Simulation summary

1. ilmenite-type MnSnO₃ (R3̄, rhombohedral): r²SCAN shear elastic modulus 54 GPa, Young's modulus (Y) 145 GPa
2. hexagonal C2 Ga1 Zr3 (P6₃/mmc, hexagonal): PBEsol shear elastic modulus 110 GPa, Young's modulus (Y) 268 GPa
3. tetragonal C1 N1 Zr4 (I4₁md, tetragonal): r²SCAN shear elastic modulus 94.5 GPa, Young's modulus (Y) 240 GPa, Poisson's ratio ν 0.27, ρ 6.50 g/cm^3, incompressibility K 171 GPa, elastic anisotropy index Aᵁ 0.53
4. triclinic I4 O20 Rb2 U3 (P1̄, triclinic): r²SCAN shear elastic modulus 15.6 GPa, Young's modulus (Y) 37.6 GPa, Poisson's ratio ν 0.21, ρ 5.67 g/cm^3, incompressibility K 18.1 GPa, elastic anisotropy index Aᵁ 2.4
5. trigonal Al1 Mg2 Pd3 (P3̄m1, trigonal): r²SCAN shear elastic modulus 40.2 GPa, Young's modulus (Y) 109 GPa, Poisson's ratio ν 0.35, ρ 7.24 g/cm^3, incompressibility K 124 GPa, elastic anisotropy index Aᵁ 2.8
6. hexagonal C3 Ga1 Ta4 (P6₃/mmc, hexagonal): r²SCAN shear elastic modulus 158 GPa, Young's modulus (Y) 393 GPa, Poisson's ratio ν 0.24, ρ 13.6 g/cm^3, incompressibility K 253 GPa, elastic anisotropy index Aᵁ 0.11
7. orthorhombic Ba1 Sm2 Te4 (Pnma, orthorhombic): r²SCAN shear elastic modulus 20 GPa, Young's modulus (Y) 51 GPa
8. monoclinic Br6 Rb2 U1 (P2₁/c, monoclinic): r²SCAN+U shear elastic modulus 2.7 GPa, Young's modulus (Y) 7.2 GPa, Poisson's ratio ν 0.33, ρ 4.22 g/cm^3, incompressibility K 6.1 GPa, elastic anisotropy index Aᵁ 3.7
9. tetragonal Au1 Ir2 Nb2 (P4/mbm, tetragonal): r²SCAN shear elastic modulus 63.4 GPa, Young's modulus (Y) 174 GPa, Poisson's ratio ν 0.37, ρ 15.1 g/cm^3, incompressibility K 228 GPa, elastic anisotropy index Aᵁ 0.76
10. orthorhombic In2 Ir2 Ru1 Sn1 Y3 (Amm2, orthorhombic): r²SCAN shear elastic modulus 34.4 GPa, Young's modulus (Y) 94.0 GPa, Poisson's ratio ν 0.37, ρ 9.60 g/cm^3, incompressibility K 117 GPa, elastic anisotropy index Aᵁ 0.81
11. defect chalcopyrite MgGa₂Se₄: r²SCAN+rVV10 shear elastic modulus 21.5 GPa, Young's modulus (Y) 54.9 GPa, Poisson's ratio ν 0.27, ρ 4.53 g/cm^3, incompressibility K 40.2 GPa, elastic anisotropy index Aᵁ 1.3
12. SrCuSn4 (P21/m): r²SCAN shear elastic modulus 19.3 GPa, Young's modulus (Y) 51.1 GPa, Poisson's ratio ν 0.33, ρ 6.61 g/cm^3, incompressibility K 48.8 GPa, elastic anisotropy index Aᵁ 0.79
13. triclinic O4 Pb1 Pt2 (P1̄, triclinic): r²SCAN shear elastic modulus 57.3 GPa, Young's modulus (Y) 146 GPa, Poisson's ratio ν 0.27, ρ 11.8 g/cm^3, incompressibility K 97.2 GPa, elastic anisotropy index Aᵁ 0.70
14. monoclinic As7 Ba7 Cu4 K1 O32 S1 (Pm, monoclinic): r²SCAN+U shear elastic modulus 20 GPa, Young's modulus (Y) 55 GPa
15. Ba6PdPt2Ag (R3): r²SCAN shear elastic modulus 9.7 GPa, Young's modulus (Y) 25.5 GPa, Poisson's ratio ν 0.32, ρ 5.77 g/cm^3, incompressibility K 23.5 GPa, elastic anisotropy index Aᵁ 0.25
16. cubic C1 Cr3 Mo3 (Fd3̄m, cubic): r²SCAN shear elastic modulus 123 GPa, Young's modulus (Y) 310 GPa, Poisson's ratio ν 0.26, ρ 8.57 g/cm^3, incompressibility K 217 GPa, elastic anisotropy index Aᵁ 0.04